Simulation summary

Task: estimate the r²SCAN+rVV10 with HSE06 band edges result for Te replacing I in rhombohedral BiI₃.
Answer: ZPL of the conduction-band-to-defect transition (initial charge state 0) 1.99 eV, Franck–Condon shift for electron capture at charge 0 0.46 eV, mean phonon energy ħω for electron capture at q = 0 13 meV, lower limit of the Huang-Rhys parameter for electron capture at q = 0 34.3, classical energy barrier to non-radiative electron capture by the defect in charge state 0 1.28 eV and vertical emission energy for radiative electron capture by the 0 state 1.53 eV

Task: estimate the hybrid DFT (HSE06) result for antisite N on the Si sublattice in Si₂(CN₂)N₂ in Aea2.
Answer: ZPL of the conduction-band-to-defect transition (initial charge state 0) 3.33 eV, Franck–Condon shift for electron capture at charge 0 1.43 eV, mean phonon energy ħω for electron capture at q = 0 83 meV, lower limit of the Huang-Rhys parameter for electron capture at q = 0 17.3, classical energy barrier to non-radiative electron capture by the defect in charge state 0 0.63 eV and vertical emission energy for radiative electron capture by the 0 state 1.90 eV